Simulation summary

La2Ni2In in P4/mbm, (201) surface by RPBE => adsorption energy of N by RPBE -0.57 eV
orthorhombic NdMg₂Ni in Cmcm, #63, (010) slab by RPBE => adsorption energy of N by RPBE -1.03 eV
tetragonal NdNi₂GeSi in I4mm, #107, (103) slab by RPBE => adsorption energy of N by RPBE -0.48 eV
OsRh6Ir4 in C2/m, (51-1) surface by RPBE => adsorption energy of N by RPBE -0.38 eV, adsorption energy of O by RPBE 0.54 eV, adsorption energy of N less that of O by RPBE -0.92 eV
Er2MgNi2 in P4/mbm, (110) surface by RPBE => adsorption energy of N by RPBE -1.06 eV